Simulation summary

formula & space group & theory & refractive index along c* at a wavelength of 589 nm & n_a(589 nm) & refractive index along the b axis at 589 nm \\
\hline
Cs3PrAc2O6 & #12 & r2SCAN shifted to the HSE06 gap & 1.90 & 1.95 & 1.95 \\